[DFT (r2SCAN)] monoclinic lanthanum copper rhodium oxide La2CuRhO6 in P21/m: hull distance = 0.0 meV per atom, E_coh = 5.75 eV/atom, DOS(EF) = 0.38 per eV per atom, unrenormalised electronic heat capacity coefficient = 8.9 mJ/(mol K²), crystal density = 7.37 g cm⁻³